DFT-r2SCAN predicts that VSiAs (space group P4/nmm) has a states at the Fermi level per eV per atom of its element (V 3d) of 0.37, a states at the Fermi level per eV per atom of its element (Si 3p) of 0.021, a states at the Fermi level per eV per atom of its element (As 4s) of 0.009 and a states at the Fermi level per eV per atom of its element (As 4p) of 0.057.

r2SCAN+SOC gives holes in hexagonal BaSe3Ta (space group #194) (remark: The undoped crystal's own electrons and holes change the coefficient by 10 μV/K or more up to 10²¹ per cm³ at 300 K, up to 10²¹ at 600 K and up to 10²¹ at 900 K, and the second set's often at heavier doping and lower temperature too. Those values, of which some even have their sign reversed, hang on the overlap, and on giving electrons and holes the same relaxation time. r2SCAN can close a real gap) a Seebeck coefficient at 900 K (doping 1e+18 per cm³) of 3 μV/K, a Seebeck coefficient at 900 K (doping 1e+19 per cm³) of 3 μV/K, a Seebeck coefficient at 900 K (doping 1e+20 per cm³) of 3 μV/K and a Seebeck coefficient at 900 K (doping 1e+21 per cm³) of -4 μV/K.

MACE-MPA-0 (machine-learned potential) predicts that Ca2ZnSb2 (space group C2/m) (+2% biaxial strain in the (010) plane) has an energy relative to the unstrained cell of 4.749 meV/atom and a mean in-plane stress, positive in tension of 1.329 GPa.

DFT-r2SCAN gives BaPtCuAl (space group R3m) a states at the Fermi level per eV per atom of its element (Ba 5d) of 0.58, a states at the Fermi level per eV per atom of its element (Pt 5d) of 0.25, a states at the Fermi level per eV per atom of its element (Cu 3d) of 0.11 and a states at the Fermi level per eV per atom of its element (Al 3p) of 0.90.

DFT-r2SCAN predicts that monoclinic Na2S4ScZr (space group #10) has a volume of 19.9 Å³ per atom.

DFT-HSE06 gives orthorhombic MnO8Sr4Ti (space group #65) a sizes of the largest moments within atomic spheres (Mn) of 2.59 μB.

r2SCAN+rVV10 gives rhombohedral BSe3V (space group #148) (at 300 K) a median speed (heat carriers along the worst direction) of 1.5 km/s and a median lifetime (heat carriers along the worst direction) of 32 ps.

DFT-r2SCAN predicts that tetragonal AuSnTi2 (space group #123) has a reflectance (450 nm) of 45 %, a reflectance (550 nm) of 49 %, a reflectance (633 nm) of 49 % and a reflectance (650 nm) of 49 %.

DFT-r2SCAN predicts that tetragonal Ca2CuGa4Zn3 (space group #115) has a mean Bader basin volume (Ca) of 14.3 Å³, a mean Bader basin volume (Cu) of 17.4 Å³, a mean Bader basin volume (Zn) of 18.8 Å³ and a mean Bader basin volume (Ga) of 20.6 Å³.

DFT-r2SCAN gives trigonal InMg2N (space group #164) a density of 4.55 g/cm³, an energy above competing phases of 142 meV/atom, a cohesive energy of 3.13 eV/atom and a states at Fermi level of 0.27 per eV per atom.

r2SCAN with HSE06 band edges predicts that a native F interstitial in monoclinic Al6F21NaRb2 (space group #5) (in the growth that favours it most) (remark: By its imaginary polar vibration the perfect crystal would distort at 0 K, and these numbers are for the undistorted form) has a formation energy with Fermi level at valence band top (charge +1) of 0.43 eV, a formation energy with Fermi level at valence band top (charge 0) of 1.77 eV and a formation energy with Fermi level at valence band top (charge -1) of 6.27 eV.

r2SCAN+rVV10 predicts that orthorhombic AgBa3GaTe5 (space group #62) has a net magnetic moment of 0.00 μB per atom.

DFT-r2SCAN predicts that Ti4CuAg (space group P4/mmm) has a shear modulus of 53.5 GPa, a Young's modulus of 141 GPa, a Poisson ratio of 0.32, a density of 6.22 g/cm³, a hydrostatic bulk modulus of 127 GPa and a universal anisotropy index of 1.6.

SevenNet-l3i5 (machine-learned potential) predicts that monoclinic As3Mg2PSi2 (space group #5) has a bulk modulus of 63 GPa.

r2SCAN+SOC gives Sr2MgSb2 (space group Cmc21) (remark: The undoped crystal's own electrons and holes change the coefficient by 10 μV/K or more up to 10¹⁸ per cm³ at 900 K, and the second set's often at heavier doping and lower temperature too. Those values hang on the gap, and on giving electrons and holes the same relaxation time. r2SCAN usually makes a gap too narrow. HSE06 gives these bands a gap of 1.17 eV) a undoped conductivity over relaxation time (600 K) of 0.00019 ×10¹⁸ per Ω m s and a undoped conductivity over relaxation time (900 K) of 0.010 ×10¹⁸ per Ω m s.

DFT-HSE06 predicts that Ca3AuV12O32 (space group P1) has a formation energy of -2.46 eV per atom.

DFT-r2SCAN gives orthorhombic Cu4STe3 (space group #31) a mean Bader charge (Cu) of 0.33 e, a mean Bader charge (Te) of -0.19 e and a mean Bader charge (S) of -0.75 e.

r2SCAN+rVV10 with HSE06 band edges gives Se vacancy in Ba2SiSe4 (space group P21/m) (site 4f at 0.01 0.51 0.28) (remark: further charges may be stable) an emission width at 300 K (electron capture at charge +1) of 0.55 eV.

DFT-r2SCAN predicts that tetragonal SiTi3 (space group #86) has a net magnetic moment of 0.00 μB per atom.

r2SCAN+rVV10 shifted to the HSE06 gap gives monoclinic AgNa2Se6U2 (space group #12) a refractive index at long wavelengths of 3.37, an electronic permittivity of 11.4, a refractive index at 589 nm of 2.76, a birefringence at long wavelengths of 1.820, a birefringence at 589 nm of 0.094 and an onset of direct absorption at 1 per μm of 0.52 eV.

DFT-r2SCAN predicts that orthorhombic NbPtSi(011) (space group #62) has a work function of 3.88 eV.

DFT-r2SCAN predicts that tetragonal FePd4Pt4 (space group #139) has a formation energy of -0.15 eV per atom.

r2SCAN+rVV10 gives trigonal IrMo3Te5 (space group #157) (remark: the magnetic order is undecided) a net magnetic moment of 0.00 μB per atom.

DFT-r2SCAN gives cubic HfWZn4 (space group #216) a states at the Fermi level per eV per atom of its element (Hf 5d) of 0.32, a states at the Fermi level per eV per atom of its element (W 5d) of 1.48 and a states at the Fermi level per eV per atom of its element (Zn 3d) of 0.016.